Calculated properties

Ga1 Ta3 (I-4) was studied in r2SCAN meta-GGA, where its occupation n_5d per Ta atom equals 4.0, its Ta 5d-band center vs. EF (occupied states) equals -2.06 eV, its occupation n_4s per Ga atom equals 1.1, its Ga 4s-band center vs. EF (occupied states) equals -7.40 eV, its occupation n_4p per Ga atom equals 2.6 and its Ga 4p-band center vs. EF (occupied states) equals -3.03 eV.